Calculated properties

Crystal; Space group; Theory; Weighted electron mobility μ(m*_DOS/me)^(3/2) [cm²/(V s)]; Electron mobility along the c axis of a tetragonal, trigonal or hexagonal crystal [cm²/(V s)]
SnGa2MgN4; I-42m; PBEsol, with HSE06's band energies; 140; 1700
ZnBa3O4; R-3c; PBEsol, with HSE06's band energies; 27; 8